compound & symmetry & system & functional & remark & result \\
\hline
Li3BiTe4 & I4/mmm & - & optB88-vdW & - & DOS within ~0.2 eV of EF 0.930 states/eV per atom \\
Y3P2Se & Immm & - & r2SCAN meta-GGA & - & theoretical energy band gap 0.00 eV \\
Si3C & Imm2 & using the Ge3C cell parameters & r2SCAN meta-GGA & - & lowest Γ-point phonon frequency excluding acoustic modes (imaginary reported as negative) 115.8 cm^-1 \\
Rb2Ba2UO6 & C2/m & - & r2SCAN meta-GGA & - & formation energy per atom -2.81 eV/atom \\
CuGa3P2Se2 & P-4m2 & n-type carriers & r2SCAN + SOC & The undoped crystal's own electrons and holes change the coefficient by 10 μV/K or more up to 10¹⁸ per cm³ at 900 K, and the second set's often at heavier doping and lower temperature too. Those values hang on the gap, and on giving electrons and holes the same relaxation time. r2SCAN usually makes a gap too narrow. HSE06 gives these bands a gap of 1.53 eV & thermopower at room temperature for a doping level of 1e+18 cm⁻³ -279 μV/K; thermopower at room temperature for a doping level of 1e+19 cm⁻³ -154 μV/K; thermopower at room temperature for a doping level of 1e+20 cm⁻³ -62 μV/K \\
Ba3Cr2TaO9 & Ama2 & - & r2SCAN+U & - & density of states effective mass for electrons 5.5 m_e; effective conduction band density of states (300 K) 3.3e+20 cm^-3; E(next same-spin CB) − E(lowest CB) 2.51 eV; hole effective mass mp* 4.6 m_e; DOS effective mass m*_DOS (holes) 6.0 m_e; effective density of states at the valence band edge at room temperature 3.7e+20 cm^-3 \\
CaGaF5 & C2/c & - & r2SCAN meta-GGA & - & Fröhlich coupling constant α for electrons 4.13; polaron binding energy for electrons 232 meV; polaronic electron mass 1.6 m_e; hole Fröhlich coupling constant 13.3; average ħω_LO 53 meV \\
ZrVO4 & P2/c & - & Boltzmann equation in r2SCAN & without scattering by spins & κph anisotropy ratio (max/min, 300 K, r2SCAN-BTE) 1.71; lattice contribution to the thermal conductivity along the least conducting axis at room temperature, calculated by solving the BTE with the r²SCAN functional 6.31 W m⁻¹ K⁻¹; κl,avg at room temperature (r²SCAN) 8.77 W m⁻¹ K⁻¹ \\